| crystal | space group | theory | magnetic moment per atom [μB per atom] |
|---|---|---|---|
| CaFeOS | Cmc2₁ | HSE06 | 0.00 |
| ordered Ba₂.₅Sr₂.₅In | C2/m | r2SCAN | 0.05 |
| Br₉Cs₃Mo₂ | P6₃/mmc | r²SCAN+U+rVV10 | 0.00 |
| CoWO3(SeO4) | Cm | r²SCAN+U+rVV10 | 0.00 |
| Ti3MnRu2 | P4/mmm | r2SCAN | 0.00 |
| CrRh | Pm-3m | r2SCAN | 1.60 |
| ZnIn5Al3SnN10 | P1 | r2SCAN | 0.00 |
| AlCu₂FeS₄ | I-42m | r2SCAN | 0.00 |